| compound | space group | theory | result |
|---|---|---|---|
| AuAgP3 | No. 12 | r2SCAN meta-GGA | second-order elastic constant C44 37.4 GPa; second-order elastic constant C55 34.9 GPa; second-order elastic constant C66 6.5 GPa; second-order elastic constant C15 -37.4 GPa; second-order elastic constant C25 0.1 GPa; second-order elastic constant C35 -10.0 GPa |
| In2Ag2SeS3 | No. 5 | r2SCAN+rVV10 | second-order elastic constant C11 77.9 GPa; second-order elastic constant C12 52.7 GPa; second-order elastic constant C13 46.7 GPa; second-order elastic constant C22 66.0 GPa; second-order elastic constant C23 53.2 GPa; second-order elastic constant C33 76.1 GPa |